{"formula": "HfTi3In3", "sg": "P63/m", "xc": "r2SCAN", "energy above hull (E_hull) [meV/atom]": 90, "energy of cohesion [eV atom⁻¹]": 4.10, "N(EF) [per eV per atom]": 0.40, "band-structure Sommerfeld coefficient γ_band [mJ/(mol K²)]": 6.58, "D_calc [g/cm3]": 7.98, "DFT+SOC formation energy [eV atom⁻¹]": -0.162}
{"formula": "SrPdPtBi2", "sg": "P2_1/m", "xc": "r2SCAN+rVV10", "energy above hull (E_hull) [meV/atom]": 8, "energy of cohesion [eV atom⁻¹]": 4.16, "N(EF) [per eV per atom]": 0.43, "band-structure Sommerfeld coefficient γ_band [mJ/(mol K²)]": 5.10, "D_calc [g/cm3]": 10.64, "DFT+SOC formation energy [eV atom⁻¹]": -0.568}
{"formula": "Nb6RuPd", "sg": "Pm-3", "xc": "r2SCAN", "energy above hull (E_hull) [meV/atom]": 15, "energy of cohesion [eV atom⁻¹]": 6.33, "N(EF) [per eV per atom]": 0.70, "band-structure Sommerfeld coefficient γ_band [mJ/(mol K²)]": 13.28, "D_calc [g/cm3]": 9.25}
{"formula": "BaMg2AuZn", "sg": "I4mm", "xc": "r2SCAN", "energy above hull (E_hull) [meV/atom]": 39, "energy of cohesion [eV atom⁻¹]": 2.47, "N(EF) [per eV per atom]": 0.69, "band-structure Sommerfeld coefficient γ_band [mJ/(mol K²)]": 8.15, "D_calc [g/cm3]": 5.84, "DFT+SOC formation energy [eV atom⁻¹]": -0.408}
{"formula": "Ba3Pd7Ga2", "sg": "R-3m", "xc": "r2SCAN", "energy above hull (E_hull) [meV/atom]": 16, "energy of cohesion [eV atom⁻¹]": 4.07, "N(EF) [per eV per atom]": 0.32, "band-structure Sommerfeld coefficient γ_band [mJ/(mol K²)]": 9.1, "D_calc [g/cm3]": 8.69}
{"formula": "Y2HfPt4Ga3", "sg": "P-4m2", "xc": "r2SCAN", "energy above hull (E_hull) [meV/atom]": 93, "energy of cohesion [eV atom⁻¹]": 5.64, "N(EF) [per eV per atom]": 0.63, "band-structure Sommerfeld coefficient γ_band [mJ/(mol K²)]": 14.8, "D_calc [g/cm3]": 11.79, "DFT+SOC formation energy [eV atom⁻¹]": -1.050}
{"formula": "GdYC2I2", "sg": "Cm", "xc": "r2SCAN+rVV10", "energy above hull (E_hull) [meV/atom]": 0.0, "energy of cohesion [eV atom⁻¹]": 5.54, "N(EF) [per eV per atom]": 0.27, "band-structure Sommerfeld coefficient γ_band [mJ/(mol K²)]": 3.84, "D_calc [g/cm3]": 5.84, "DFT+SOC formation energy [eV atom⁻¹]": -1.042}
{"formula": "Sc3Zr4Ti", "sg": "Pmm2", "xc": "r2SCAN", "energy above hull (E_hull) [meV/atom]": 70, "energy of cohesion [eV atom⁻¹]": 4.88, "N(EF) [per eV per atom]": 1.08, "band-structure Sommerfeld coefficient γ_band [mJ/(mol K²)]": 20.32, "D_calc [g/cm3]": 4.99}